Hole transport in monoclinic PbV2O6 (lead(II) metavanadate) in C2/m was studied in HSE06 with spin–orbit coupling, where its thermopower S with 1e+18 carriers/cm³ at 600 K equals 769 μV/K, its thermopower S with 1e+19 carriers/cm³ at 600 K equals 571 μV/K, its thermopower S with 1e+20 carriers/cm³ at 600 K equals 373 μV/K and its thermopower S with 1e+21 carriers/cm³ at 600 K equals 176 μV/K.
Hole transport in beta-NaFeO2-type magnesium silicon nitride was studied in HSE06 with spin–orbit coupling, where its thermopower S with 1e+18 carriers/cm³ at 600 K equals 734 μV/K, its thermopower S with 1e+19 carriers/cm³ at 600 K equals 536 μV/K, its thermopower S with 1e+20 carriers/cm³ at 600 K equals 339 μV/K and its thermopower S with 1e+21 carriers/cm³ at 600 K equals 157 μV/K.
N-type conduction in hexagonal RbCd(CO3)F in P-6c2 was studied in HSE06 with spin–orbit coupling, where its thermopower S with 1e+18 carriers/cm³ at 600 K equals -507 μV/K, its thermopower S with 1e+19 carriers/cm³ at 600 K equals -311 μV/K and its thermopower S with 1e+20 carriers/cm³ at 600 K equals -134 μV/K.
Hole transport in rhombohedral Bi3O3S in R-3 was studied in HSE06 with spin–orbit coupling, where its thermopower S with 1e+18 carriers/cm³ at 600 K equals -1 μV/K, its thermopower S with 1e+19 carriers/cm³ at 600 K equals -1 μV/K, its thermopower S with 1e+20 carriers/cm³ at 600 K equals 1 μV/K and its thermopower S with 1e+21 carriers/cm³ at 600 K equals 19 μV/K.
Hole transport in elpasolite Cs2KScCl6 in Fm-3m was studied in r²SCAN with spin–orbit coupling, where its thermopower S with 1e+18 carriers/cm³ at 600 K equals 798 μV/K, its thermopower S with 1e+19 carriers/cm³ at 600 K equals 599 μV/K, its thermopower S with 1e+20 carriers/cm³ at 600 K equals 401 μV/K and its thermopower S with 1e+21 carriers/cm³ at 600 K equals 202 μV/K.
Within r²SCAN with spin–orbit coupling, holes in Rb2Si4O9 in P63/m is found to have a thermopower S with 1e+18 carriers/cm³ at 600 K of 772 μV/K, a thermopower S with 1e+19 carriers/cm³ at 600 K of 574 μV/K, a thermopower S with 1e+20 carriers/cm³ at 600 K of 376 μV/K and a thermopower S with 1e+21 carriers/cm³ at 600 K of 181 μV/K.
Within r²SCAN with spin–orbit coupling, n-type conduction in erniggliite (Tl2SnAs2S6) is found to have a thermopower S with 1e+18 carriers/cm³ at 600 K of -466 μV/K, a thermopower S with 1e+19 carriers/cm³ at 600 K of -272 μV/K, a thermopower S with 1e+20 carriers/cm³ at 600 K of -114 μV/K and a thermopower S with 1e+21 carriers/cm³ at 600 K of -47 μV/K.
Within HSE06 with spin–orbit coupling, hole transport in triclinic ZnIn3AsTe4 in P1 is found to have a thermopower S with 1e+18 carriers/cm³ at 600 K of 549 μV/K, a thermopower S with 1e+19 carriers/cm³ at 600 K of 353 μV/K, a thermopower S with 1e+20 carriers/cm³ at 600 K of 172 μV/K and a thermopower S with 1e+21 carriers/cm³ at 600 K of 55 μV/K.